First-principles data

compound, symmetry, case, experiment, method, result
hexagonal InGaO3, P63/mmc, "Se substituting for O (4-fold site), 1 in 18", "undoped InGaO3 (β-Ga2O3 type, C2/m): band gap 3.3 eV (approximate)", hybrid DFT (HSE06), computed largest Eg near the Fermi energy 2.245 eV; computed ε(lowest unoccupied) − ε(highest occupied) 2.245 eV
full-Heusler GaMnCo₂, -, -, "ordered moment 3 μB (L21, for Mn)", DFT (r2SCAN), "average band velocity magnitude at EF 2.327 10⁵ m/s; G_VRH 100.7 GPa; Young's modulus (Voigt–Reuss–Hill average) 255.7 GPa; largest single-site spin moment (m_max) 3.039 Bohr magnetons; E − E(P4/mmm, form 1) -53.90 meV per atom; Poisson's ratio νH in the Hill approximation 0.269"
SnCdSbP (110) surface, "Cc, no. 9", "top layer half a plane of Sb, then Cd, Sb and Sn, from the bulk band edges", -, r2SCAN+rVV10, surface EA 4.0 eV
CuMgLaP₂, "P3m1, no. 156", -, -, DFT (r2SCAN), in-plane (ab) electron effective mass 0.57 m_e; electron m* (∥ c) 0.66 m_e